{"formula": "RbBa5Sn2Bi", "sg": "Amm2", "xc": "DFT-HSE06", "calculated band-gap energy [eV]": 0.00}
{"formula": "EuRu₂GaAs", "sg": "I4mm", "case": "(001) plane strained biaxially by +0.75%", "xc": "DFT-PBE", "calculated band-gap energy [eV]": 0.00}
{"formula": "NiAs-type VP", "sg": "P63/mmc", "xc": "r2SCAN+rVV10", "calculated band-gap energy [eV]": 0.00}
{"formula": "Rb₂P₂S₆", "sg": "Immm", "xc": "HSEsol", "calculated band-gap energy [eV]": 2.77}
{"formula": "MoRuZn", "sg": "P4/mmm", "xc": "DFT-r2SCAN", "calculated band-gap energy [eV]": 0.00}
{"formula": "fluorite CdF2", "sg": "Fm-3m", "case": "+2.25% biaxial strain in the (001) plane", "observed": "unstrained CdF2 (Fm-3m): band gap 8.0 eV (approximate)", "xc": "mBJ", "calculated band-gap energy [eV]": 6.51}
{"formula": "Lu₂PuB₂", "sg": "P6̄m2", "xc": "DFT-PBE", "calculated band-gap energy [eV]": 0.00}
{"formula": "Pb₃Te₂Se", "sg": "P3̄m1", "xc": "DFT-HSE06", "calculated band-gap energy [eV]": 0.99}
{"formula": "Cu₂PdBr₆", "sg": "P3̄", "xc": "DFT-HSE06", "calculated band-gap energy [eV]": 0.93}
{"formula": "BaPbTe₂", "sg": "R3̄m", "xc": "r2SCAN+rVV10", "calculated band-gap energy [eV]": 1.99}
{"formula": "Pb₃O₄ (lead(II,IV) oxide)", "sg": "P1̄", "observed": "Pb3O4 (red lead, P42/mbc): band gap 2.25 eV", "xc": "r2SCAN+rVV10", "calculated band-gap energy [eV]": 1.72}
{"formula": "Li2CN2", "sg": "I4/mmm", "case": "+3.6% shear strain between [100] and [001]", "xc": "GW (G₀W₀@PBE)", "remark": "doubtful: the step to a band edge, which was taken from another method's bands, may not hold here", "calculated band-gap energy [eV]": 5.92}
{"formula": "zinc-blende ZnS", "sg": "F-43m", "case": "+2.4% biaxial strain in the (001) plane", "observed": "unstrained ZnS (β, F-43m): band gap 3.6 eV (0 K)", "xc": "GW (G₀W₀@PBE)", "calculated band-gap energy [eV]": 3.17}
{"formula": "zinc-blende cadmium telluride", "sg": "F4̄3m", "observed": "band gap 1.44 eV (cubic, direct)", "xc": "r2SCANh", "calculated band-gap energy [eV]": 1.77}
{"formula": "ordered Sn₀.₃₇₅Si₀.₆₂₅", "sg": "P4̄m2", "xc": "HSE06@PBE", "calculated band-gap energy [eV]": 0.67}
{"formula": "rock-salt KBr", "sg": "Fm-3m", "case": "at 1.5 GPa", "observed": "KBr (Fm-3m) at ambient pressure: band gap 7.6 eV", "xc": "DFT-PBEsol", "calculated band-gap energy [eV]": 4.54}